[r2SCAN] CaHfZr2N4 (Imma): visible light transmittance of a 10 nm film = 85 %, width of the photon-energy range with hyperbolic dispersion = 0.00 eV, mean ε2 over 800–2500 nm (interband only, no Drude term) = 5.6
[r2SCAN+rVV10] CaInTe2 (P4/mmm): visible light transmittance of a 10 nm film = 43 %, width of the photon-energy range with hyperbolic dispersion = 0.20 eV, mean ε2 over 800–2500 nm (interband only, no Drude term) = 0.06
[r2SCAN+rVV10] TaRuS4 (Amm2): visible light transmittance of a 10 nm film = 33 %, width of the photon-energy range with hyperbolic dispersion = 0.19 eV, mean ε2 over 800–2500 nm (interband only, no Drude term) = 2.8